First-principles data

SCAN run on Ta (space group Fm-3m) finished: volume of the conventional unit cell (4 atoms) = 72.50 Å³
MACE-MPA-0 (machine-learned potential) run on ordered Zn0.5Cd0.5O2 (space group P2_1/c, no. 14) finished: volume of the conventional unit cell = 138.5 Å³, number of atoms in the cell = 12
PBEsol run on ordered Cs0.5Rb0.5CdSb0.5As0.5 (space group P1, no. 1) finished: volume of the conventional unit cell (24 atoms) = 771.4 Å³, volume per atom = 32.14 Å³
r2SCAN+D3(BJ) run on C7H8N4S (space group P2_1, no. 4) (remark: doubtful: the cell isn't fully relaxed) finished: volume of the conventional unit cell = 397.7 Å³, number of atoms in the cell = 40, volume per atom = 9.942 Å³
r²SCAN run on CaPd3Bi2 (space group C2/m) finished: volume of the conventional unit cell = 526.1 Å³, number of formula units Z = 4
PBE run on FeBS3 (space group R-3c) finished: volume of the conventional unit cell (hexagonal axes) = 418.0 Å³, number of formula units Z = 6
PBE run on Ba2SrSn3O9 (space group P4/mmm, no. 123) finished: volume of the conventional unit cell = 216.3 Å³, number of atoms in the cell = 15, volume per atom = 14.42 Å³
TM run on Sc3Pd2Zn (space group P4/mmm) finished: volume of the conventional unit cell (Z = 1) = 107.1 Å³, volume per atom = 17.85 Å³
r2SCAN+SOC run on La2AgAu (space group R-3m, no. 166) finished: volume of the conventional unit cell (hexagonal axes, 12 atoms) = 367.1 Å³
rev-vdW-DF2 run on Co3Sn2S2 (space group R-3m) finished: volume of the conventional unit cell (hexagonal axes, Z = 3) = 324.9 Å³
r2SCAN+rVV10 run on Th2CAs (space group I-42d, no. 122) finished: volume of the conventional unit cell (Z = 8) = 687.4 Å³
r²SCAN run on Li3Lu (space group P63/mmc) finished: volume of the conventional unit cell = 180.5 Å³, number of atoms in the cell = 8, volume per atom = 22.56 Å³
r²SCAN run on Ti3TlC (space group Pm-3m) finished: volume of the conventional unit cell = 76.35 Å³, number of formula units Z = 1
r²SCAN run on Pb3Ga10GeO20 (space group C2/m) finished: volume of the conventional unit cell (Z = 2) = 885.4 Å³
r²SCAN run on sainfeldite (Ca5(HAsO4)2(AsO4)2·4H2O) finished: volume of the conventional unit cell (Z = 4) = 1844 Å³
PW91 run on SrPbTiSnO6 (space group Pmmm) finished: volume of the conventional unit cell = 131.5 Å³, number of formula units Z = 1
r²SCAN run on La2Ru2Ga2C (space group C2/m, no. 12) finished: volume of the conventional unit cell = 279.9 Å³, number of atoms in the cell = 14
r²SCAN run on Ba3SrGa3 (space group P63/mmc) finished: volume of the conventional unit cell (14 atoms) = 485.9 Å³, volume per atom = 34.71 Å³
r²SCAN run on SrCa2O3 (space group P-3m1, no. 164) finished: volume of the conventional unit cell (6 atoms) = 89.22 Å³
WC run on Na6S5O (space group P3) finished: volume of the conventional unit cell (12 atoms) = 261.0 Å³, volume per atom = 21.75 Å³
PBEsol run on LiYbW2O8 (space group P2/c) finished: volume of the conventional unit cell = 285.8 Å³, number of formula units Z = 2, volume per atom = 11.91 Å³
rev-vdW-DF2 run on RuAl (space group P2_13, no. 198) finished: volume of the conventional unit cell = 112.1 Å³, number of formula units Z = 4
r²SCAN run on InCu7O4 (space group P2/m, no. 10) finished: volume of the conventional unit cell (12 atoms) = 169.9 Å³
HSE06 run on VW (space group Cmmm, no. 65) finished: volume of the conventional unit cell = 57.96 Å³, number of atoms in the cell = 4, volume per atom = 14.49 Å³